Within r2SCAN+rVV10, Ba12MoSn4P10Cl in P1 is found to have a total spin moment of 0.00 μB/formula unit.
TaNb4B5 in Cmcm, no. 63 was studied in GGA-PBE, where its total spin moment equals 0.00 μB/formula unit.
Within r2SCAN+U, Cs2CrI3Br in Fmm2, no. 42 is found to have a total spin moment of 0.00 μB/formula unit.
Within r2SCAN+rVV10, Ni8GaSi in P4/m, no. 83 is found to have a total spin moment of 2.76 μB/formula unit.
Within r²SCAN, Ag2BeSiTe4 in I-4, no. 82 is found to have a total spin moment of 0.00 μB/formula unit.
Within r²SCAN, CsGaSe2 in C2/c, no. 15 is found to have a total spin moment of 0.00 μB/formula unit.
Within r²SCAN, Ti2AsS in P-6m2 is found to have a total spin moment of 1.33 μB/formula unit.
Within r²SCAN, Ta2B in I4/mcm is found to have a total spin moment of 0.00 μB/formula unit.
Within r²SCAN, MgB2O4 in C222 is found to have a total spin moment of 0.00 μB/formula unit.
Within HSE, zircon-type erbium orthovanadate (remark: 4f moments left out) is found to have a total spin moment of 0.00 μB/formula unit.
Within r2SCAN+U, V2AsO6 in Pc, no. 7 is found to have a total spin moment of 0.00 μB/formula unit.
Within r2SCAN+rVV10, Ni3Te2 in P2_1/m, no. 11 is found to have a total spin moment of 0.29 μB/formula unit.
Within r2SCAN+U, V2Mo2O11 in Pmn2_1, no. 31 is found to have a total spin moment of 0.00 μB/formula unit.
Ho5AsS4 in Immm, no. 71 was studied in r²SCAN (remark: 4f moments left out), where its total spin moment equals 0.00 μB/formula unit.
Gd2AlGe6 in C2/m, no. 12 was studied in r²SCAN, where its total spin moment equals 0.00 μB/formula unit.
MnFeNi6 in P4/mmm, no. 123 was studied in AM05, where its total spin moment equals 9.60 μB/formula unit.
Ni2H in R-3m, no. 166 was studied in GGA-PBE, where its total spin moment equals 0.44 μB/formula unit.
YSiB3O8 in P2_12_12_1, no. 19 was studied in r²SCAN, where its total spin moment equals 0.00 μB/formula unit.
Within r²SCAN, Ti8H7 in Fm-3m, no. 225 is found to have a total spin moment of 0.00 μB/formula unit.
Within r2SCAN+rVV10, Ta2As in P4/nmm is found to have a total spin moment of 0.00 μB/formula unit.
(CH6N3)(BF4) in R3m, no. 160 was studied in r2SCAN+rVV10, where its total spin moment equals 0.00 μB/formula unit.
Within r²SCAN, Gd2MnFeC4 in Pmc2_1, no. 26 (remark: the magnetic order is undecided) is found to have a total spin moment of 0.00 μB/formula unit.
Co2NiCu in P4mm, no. 99 was studied in r²SCAN, where its total spin moment equals 4.24 μB/formula unit.
half-Heusler ZrCoSb in F-43m, no. 216 was studied in r2SCAN+rVV10, where its total spin moment equals 0.00 μB/formula unit.
Within r²SCAN, NaZnAlN2 in P2_1/c, no. 14 is found to have a total spin moment of 0.00 μB/formula unit.
Sr3Ge2O4Te3 in R3m was studied in r2SCAN+rVV10, where its total spin moment equals 0.00 μB/formula unit.
Mg24In2Te13Se13 in R3, no. 146 was studied in HSEsol, where its total spin moment equals 0.00 μB/formula unit.
CsZnAs in Cmce was studied in r2SCAN+rVV10, where its total spin moment equals 0.00 μB/formula unit.
Within r²SCAN, RuCu2Be3 in P-3m1, no. 164 is found to have a total spin moment of 0.00 μB/formula unit.
Be15PbGe16P32 in P-4, no. 81 was studied in HSE, where its total spin moment equals 0.00 μB/formula unit.
Pb2FeNbO6 in P4/mmm, no. 123 was studied in mBEEF (remark: another spin order may be lower), where its total spin moment equals 4.87 μB/formula unit.
NaLiB2C2 in P-6m2, no. 187 was studied in r²SCAN, where its total spin moment equals 0.00 μB/formula unit.